Simulation summary

Formula & Symmetry & Functional & Result & measured \\
\hline
Ga2O3 & Cc & GGA-PBEsol & mass density 6.01 g/cm³ & Ga2O3 (α (corundum), R-3c): density = 6.4762 g/cm³ (297 K, X-ray density) \\
Ga$_2$AlP$_2$Sb & Cm & GGA-PBEsol & lowest ω$_{opt}$(Γ) (< 0 if imaginary) 69.96 cm⁻¹ & - \\